Compound	Space group	Theory	Remark	Result
rhombohedral TiWMoB6	R3m	r²SCAN	-	unit cell volume (hexagonal axes) 240.3 Å³; number of formula units Z 3
monoclinic V8In	C2/m	GGA-PBEsol	-	conventional cell volume (18 atoms) 249.8 Å³
Rb6AuI5	C2/m	r²SCAN+rVV10	-	unit cell volume (24 atoms) 1136 Å³; volume per atom 47.33 Å³
monoclinic Sr2Cu2CdTiS6	P2_1/c	r²SCAN	-	conventional cell volume (Z = 2) 479.0 Å³
triclinic Li3MgZnAl7Sb4Te8	P1	r²SCAN+rVV10	-	conventional cell volume (24 atoms) 711.1 Å³
orthorhombic HfV2C2	Immm	r²SCAN	-	unit cell volume (Z = 2) 120.3 Å³; volume per atom 12.03 Å³
hexagonal Sr8ON3	P6_3mc	r²SCAN+rVV10	-	unit cell volume 655.9 Å³; number of formula units Z 2
monoclinic BiSO3F	P2_1/m	GGA-PBEsol	-	unit cell volume (12 atoms) 209.1 Å³
KNa2ZnH5	Immm	GGA-PBEsol	-	conventional cell volume (Z = 2) 229.1 Å³
monoclinic NbTi2Te6	C2/m	r²SCAN+D3(BJ)	-	cell volume (Z = 2) 498.4 Å³
hexagonal Sr4PdCuZn2	P-62m	GGA-PBEsol	-	unit cell volume 763.3 Å³; number of formula units Z 3
BaCu2Te2	I4/mmm	r²SCAN	-	volume of the unit cell (10 atoms) 258.8 Å³
rhombohedral NaBiO2	R-3m	LDA	-	unit-cell volume (hexagonal axes, 12 atoms) 222.2 Å³
triclinic Mn5FePt2Ni8	P-1	r²SCAN	doubtful	unit-cell volume 198.2 Å³; number of formula units Z 1
Pb2TiNbO6	P4/mmm	PET-OMat-S (machine-learned potential)	-	conventional cell volume 132.7 Å³; number of formula units Z 1
cubic YGa3	Pm-3m	MACE-MPA-0 (machine-learned potential)	-	unit cell volume 78.60 Å³; number of formula units Z 1
Mo3ZnN	Pm-3m	GGA-PBE	-	volume of the unit cell 68.99 Å³; number of formula units Z 1; volume per atom 13.80 Å³
PdPt2AsTe	P21/m	SG4	-	unit cell volume 186.2 Å³; number of formula units Z 2
Mg3Al2B8O	R-3m	r²SCAN	-	unit cell volume (hexagonal axes, 42 atoms) 376.3 Å³
orthorhombic Ru2Co3Rh	Pmm2	r²SCAN	-	unit cell volume 75.52 Å³; number of atoms in the cell 6
monoclinic ordered Ge0.75Si0.25O2	P2/m	r²SCAN	-	volume of the conventional unit cell (12 atoms) 107.0 Å³; volume per atom 8.916 Å³
α-MoGe2	-	GGA-PBEsol	-	unit-cell volume 185.6 Å³; number of formula units Z 4
monoclinic MgHfSi2O7	C2	GGA-PBE	-	conventional cell volume (Z = 2) 259.0 Å³; volume per atom 11.77 Å³
PbCd5Se6	C2/m	HSE06	-	volume of the conventional unit cell 575.6 Å³; number of atoms in the cell 24; volume per atom 23.98 Å³